{"formula": "In3AlP4", "sg": "P3m1", "xc": "PBEsol", "volume of the conventional unit cell [Å³]": 192.2, "number of formula units Z": 1, "volume per atom [Å³]": 24.03}
{"formula": "CoNbGe", "sg": "F-43m, cubic", "xc": "r²SCAN", "volume of the conventional unit cell (Z = 4) [Å³]": 182.3, "volume per atom [Å³]": 15.19}
{"formula": "Mn8BiY7Te8O48", "sg": "P-1, triclinic", "xc": "r2SCAN+U", "conventional cell volume [Å³]": 901.4, "number of atoms in the cell": 72, "volume per atom [Å³]": 12.52}
{"formula": "InB3Sb4", "sg": "Cm", "xc": "HSE06", "unit cell volume (Z = 2) [Å³]": 344.6}